Simulation summary

formula; space group; theory; unit cell volume [Å³]; number of formula units Z
GeSe; Cmcm; rev-vdW-DF2; 183.8; 4